Computed values

When Ti2NiZn5 (I4/mmm) is calculated with PBEsol+DMFT, the γ is 17.856 mJ/(mol K²).
We ran PBEsol+DMFT on a (100)-oriented surface of tetragonal Zr₂TiGa₂ (#127) (film 10.5 angstroms in thickness) and found that its γ is 25.165 mJ/(mol K²).
When MnFeB2 (I41md) is calculated with PBEsol+DMFT, the γ is 48.40 mJ/(mol K²).
We ran PBEsol+DMFT on tetragonal NiCo₂Pt (#123) and found that its γ is 117.36 mJ/(mol K²).
When GeTiSe3 (R-3) is calculated with PBEsol+DMFT, the γ is 11.250 mJ/(mol K²).
We ran PBEsol+DMFT on Cr2Ru3Rh3Hg4 (Pmmm) and found that its γ is 60.55 mJ/(mol K²).
We ran PBEsol+DMFT on monoclinic Pt₂CoCu₄ (#12) and found that its γ is 76.23 mJ/(mol K²).
When NbW (Pm-3m) is calculated with PBEsol+DMFT, the γ is 2.576 mJ/(mol K²).
When ReNi8 (I4/mmm) is calculated with PBEsol+DMFT, the γ is 33.057 mJ/(mol K²).
When the (001) surface of NiAu2Zn2 (C2/m) (10.6 Å film) is calculated with PBEsol+DMFT, the γ is 6.990 mJ/(mol K²).
When GdFeC2 (Amm2) is calculated with PBEsol+DMFT, the γ is 13.168 mJ/(mol K²).
We ran PBEsol+DMFT on ZrNi2In5 (I4/mmm) and found that its γ is 8.200 mJ/(mol K²).
We ran PBEsol+DMFT on tetragonal TiVO₄ (#109) and found that its γ is 37.734 mJ/(mol K²).
We ran PBEsol+DMFT on tetragonal Hf₄RhZn (#123) and found that its γ is 8.700 mJ/(mol K²).
When CoGe2N2S2 (C2/m) (at 2 GPa) is calculated with PBEsol+DMFT, the γ is 9.702 mJ/(mol K²).
We ran PBEsol+DMFT on monoclinic Nb₂CrCN₂ (#6) and found that its γ is 9.066 mJ/(mol K²).